DFT-r2SCAN gives CoFe3TaHf [R3m, #160] a conventional cell volume (hexagonal axes, Z = 3) of 248.0 Å³ and a volume per atom of 13.78 Å³.

DFT-r2SCAN gives MnNiSe2 [Pna2_1, #33] a conventional cell volume (16 atoms) of 356.3 Å³.

DFT-PBEsol gives ordered Si0.25Ge0.75 [I-42d, #122] a conventional cell volume (16 atoms) of 352.3 Å³.

r2SCAN+rVV10 predicts that Pb2TeO5 [C2/c, #15] has a conventional cell volume of 473.6 Å³ and a number of formula units Z of 4.

r2SCAN+rVV10 gives KAgZnTe2 [Pnma] a conventional cell volume of 567.8 Å³ and a number of atoms in the cell of 20.

HSEsol predicts that A15 GaMo3 [Pm-3n, #223] has a conventional cell volume of 116.7 Å³, a number of formula units Z of 2 and a volume per atom of 14.59 Å³.

DFT-r2SCAN gives LuNbO3 [Pnma] a conventional cell volume of 493.2 Å³, a number of atoms in the cell of 40 and a volume per atom of 12.33 Å³.

DFT-r2SCAN predicts that Hf2ZrGe2 [P4/mbm] has a conventional cell volume of 189.9 Å³ and a number of atoms in the cell of 10.

DFT-r2SCAN predicts that Sn3SeTe2 [C2/c] has a conventional cell volume of 735.2 Å³ and a number of atoms in the cell of 24.

DFT-PBE predicts that B2 WTa has a conventional cell volume of 34.12 Å³ and a number of formula units Z of 1.

DFT (LDA) predicts that Mo3Ta [Fm-3m, #225] has a conventional cell volume of 247.1 Å³, a number of formula units Z of 4 and a volume per atom of 15.45 Å³.

PET-OMat-S+D3(BJ) (machine-learned potential) predicts that platinum disulfide [P-3m1, #164] has a conventional cell volume (Z = 1) of 51.76 Å³.

DFT-r2SCAN gives YWN3 [Cc] a conventional cell volume of 245.4 Å³ and a number of atoms in the cell of 20.

DFT-r2SCAN gives TlI3Cl6 [R-3, #148] a conventional cell volume (hexagonal axes) of 1206 Å³, a number of formula units Z of 3 and a volume per atom of 40.20 Å³.

DFT-r2SCAN predicts that Ga4GeAs2Se [I-42m, #121] has a conventional cell volume (16 atoms) of 371.9 Å³.

r2SCAN+rVV10+SOC gives Zn2AuPtSr2Si4 [C222, #21] a conventional cell volume of 370.3 Å³, a number of formula units Z of 2 and a volume per atom of 18.52 Å³.

DFT-PBEsol gives NbTaSe8 [P422, #89] a conventional cell volume of 220.0 Å³, a number of formula units Z of 1 and a volume per atom of 22.00 Å³.

DFT-HSE06 predicts that CsTl2NbTe2Se2 [Fmm2] has a conventional cell volume (32 atoms) of 1212 Å³.

DFT (LDA) gives SnAlBa2P [P2_1/m, #11] a conventional cell volume of 326.3 Å³ and a number of formula units Z of 2.

PET-OMat-S (machine-learned potential) gives InGa6N7 [R-3m, #166] a conventional cell volume (hexagonal axes) of 430.0 Å³ and a number of atoms in the cell of 42.

r2SCAN+rVV10 gives ScAgS2 [P-42_1m, #113] a conventional cell volume of 152.6 Å³, a number of formula units Z of 2 and a volume per atom of 19.07 Å³.

MACE-MPA-0 (machine-learned potential) predicts that AlGaInSb3 [P3m1, #156] has a conventional cell volume (6 atoms) of 190.9 Å³.

DFT-r2SCAN gives Ga2Au2SiO4 [P3, #143] a conventional cell volume of 770.6 Å³ and a number of formula units Z of 6.

r2SCAN+rVV10 predicts that ReAg2CsBr8 [P-1, #2] has a conventional cell volume of 363.5 Å³ and a number of formula units Z of 1.

PET-MAD-S 1.6 (machine-learned potential) predicts that Nb5Se2S2 [C2/m, #12] has a conventional cell volume of 324.0 Å³ and a number of atoms in the cell of 18.

GFN1-xTB (tight binding) predicts that Ga2Al2As3Bi [Pm] has a conventional cell volume (8 atoms) of 211.1 Å³.

DFT (LDA) predicts that SnAlMg6 [Amm2, #38] has a conventional cell volume of 343.5 Å³ and a number of atoms in the cell of 16.

DFT-PBE gives MoReAg2O6 [R-3, #148] a conventional cell volume (hexagonal axes) of 356.8 Å³ and a number of atoms in the cell of 30.

DFT-r2SCAN predicts that YLaC4 [Cmmm, #65] has a conventional cell volume of 187.6 Å³, a number of atoms in the cell of 12 and a volume per atom of 15.63 Å³.

SevenNet-0 (machine-learned potential) gives CdHfO3 [R-3] a conventional cell volume (hexagonal axes, Z = 6) of 407.0 Å³ and a volume per atom of 13.57 Å³.

r2SCAN+rVV10 predicts that ordered CrGaSe2.5S0.5 [Cm, #8] has a conventional cell volume of 436.5 Å³ and a number of atoms in the cell of 20.

DFT-r2SCAN predicts that AuV2Ge [P-1, #2] has a conventional cell volume (Z = 16) of 958.7 Å³.